rhombohedral Sb (R$\bar{3}$m), +1% uniaxial strain along [1-100], other dimensions held by GGA-PBEsol -> E(ε) − E(0) 0.874 meV atom⁻¹, uniaxial stress (tension positive) 0.951 GPa
La$_{4}$O$_{5}$Te (I$\bar{4}$m2) by a learned potential, on a structure that the potential relaxed and DFT didn't -> MLIP-relaxed volume (no DFT relaxation) 20.14 Å^3/atom, formation energy from a machine-learning potential on its own relaxed structure without DFT relaxation -3.464 eV per atom, ML-potential decomposition energy (negative if stable, structure relaxed by the potential and not by DFT) 75 meV atom⁻¹
BiSb$_{3}$Te$_{6}$ (Cm), two-dimensional structure, 2 layers by PBE+D3(BJ) -> cleaving energy 0.47 J m-2
BiSb$_{3}$Se$_{4}$Te$_{2}$ (Pm), two-dimensional structure, 1 layer by PET-MAD-S 1.6+D3(BJ) (machine-learned potential) -> cleaving energy 0.34 J m-2
marcasite-type FeSe$_{2}$ by GGA-PBEsol -> crystal density 7.435 g cm⁻³, mean nearest-neighbour (NN) spacing 2.330 Å, unit cell dimension a 4.726 Å, b 5.694 Å, c-axis lattice parameter 3.549 Å, average of the 3 shortest interatomic distances from the Se site 2.339 Å [expt.: density = 7.134 g/cm³ (ferroselite, 298 K, X-ray cell volume), a = 4.8 Å (oP6, on the paper's own axes)]
MgZn2O3 (I-4m2) by PBE+D3(BJ) -> m$_{e}$* 0.23 m_e
Ag2BC (P-6m2) by SevenNet-0 (machine-learned potential) -> cell volume per atom 12.7 Å^3/atom
CuGeP$_{2}$ (P$\bar{4}$m2) by anisotropic Eliashberg theory in PBEsol -> T$_{c}$ obtained by solving the anisotropic Eliashberg equations 0.0 K
MnV$_{5}$O$_{6}$ (Pmmm) by r2SCAN+U -> maximum atomic magnetic moment μ$_{max}$ 4.18 μ_B, magnetization 0.00 T, ferromagnetic stabilization energy relative to the lowest competing magnetic order -267 meV per magnetic atom
AgPN2 (I-42d) by HSEsol -> cell volume per atom 10.7 Å^3/atom
TiMoCu$_{2}$ (Pmmm) by r²SCAN -> Poisson's ratio (Voigt–Reuss–Hill average) 0.376, polycrystalline longitudinal sound velocity 5.372 km/s, polycrystalline shear wave velocity 2.399 km/s, Θ$_{D}$ (elastic) 336.9 K
RaBiO$_{2}$Br (Cmcm) by r2SCAN+rVV10 -> cell volume per atom 24.0 Å^3/atom